{"formula": "triclinic C13H7ClF3NO2S", "sg": "P-1", "xc": "r2SCAN+rVV10", "C–H nearest-neighbor distance [angstrom]": 1.08, "O–N nearest-neighbor distance [angstrom]": 1.23, "C–F nearest-neighbor distance [angstrom]": 1.34, "dNN(C–C) [angstrom]": 1.38, "C–Cl nearest-neighbor distance [angstrom]": 1.73, "C–S nearest-neighbor distance [angstrom]": 1.75}
{"formula": "monoclinic FrNa2Be6(BO3)5", "sg": "C2", "xc": "r2SCAN", "B–O nearest-neighbor distance [angstrom]": 1.36, "Be–O nearest-neighbor distance [angstrom]": 1.53, "Na–O nearest-neighbor distance [angstrom]": 2.35, "Fr–O nearest-neighbor distance [angstrom]": 3.24}
{"formula": "La8SiSe4S3", "sg": "R-3m", "xc": "r2SCAN+rVV10", "La–S nearest-neighbor distance [angstrom]": 2.94, "La–Si nearest-neighbor distance [angstrom]": 2.95, "La–Se nearest-neighbor distance [angstrom]": 3.08}
{"formula": "monoclinic Li2Ni3(P2O7)2", "sg": "P21/c", "xc": "r2SCAN+U", "P–O nearest-neighbor distance [angstrom]": 1.50, "Li–O nearest-neighbor distance [angstrom]": 1.92, "Ni–O nearest-neighbor distance [angstrom]": 2.03}
{"formula": "orthorhombic RbTeF5", "sg": "Pnma", "xc": "r2SCAN", "Te–F nearest-neighbor distance [angstrom]": 1.90, "Rb–F nearest-neighbor distance [angstrom]": 2.88}
{"formula": "monoclinic Mg2CrSbO6", "sg": "P21/m", "xc": "r2SCAN+U", "Sb–O nearest-neighbor distance [angstrom]": 1.95, "Cr–O nearest-neighbor distance [angstrom]": 1.99, "Mg–O nearest-neighbor distance [angstrom]": 1.99}
{"formula": "monoclinic tritin tetroxide", "sg": "P21/c", "xc": "r2SCAN+rVV10", "Sn–O nearest-neighbor distance [angstrom]": 2.06}
{"formula": "triclinic Pd2Ag5Au2", "sg": "P-1", "xc": "r2SCAN", "dNN(Ag–Ag) [angstrom]": 2.85, "Pd–Au nearest-neighbor distance [angstrom]": 2.85}
{"formula": "monoclinic OsBr6Cl2", "sg": "P21/c", "xc": "r2SCAN+rVV10", "Os–Cl nearest-neighbor distance [angstrom]": 2.27, "Os–Br nearest-neighbor distance [angstrom]": 2.50, "dNN(Br–Br) [angstrom]": 2.54}
{"formula": "monoclinic In2UTe3", "sg": "C2/m", "xc": "r2SCAN+rVV10", "U–Te nearest-neighbor distance [angstrom]": 3.08, "In–Te nearest-neighbor distance [angstrom]": 3.22}
{"formula": "NaLi2AlH6", "sg": "R3", "xc": "r2SCAN", "Al–H nearest-neighbor distance [angstrom]": 1.75, "Li–H nearest-neighbor distance [angstrom]": 1.87, "Na–H nearest-neighbor distance [angstrom]": 2.11}
{"formula": "orthorhombic Cr2ZrTaO8", "sg": "Cmmm", "xc": "r2SCAN+U", "Cr–O nearest-neighbor distance [angstrom]": 1.96, "Ta–O nearest-neighbor distance [angstrom]": 1.97, "Zr–O nearest-neighbor distance [angstrom]": 2.07}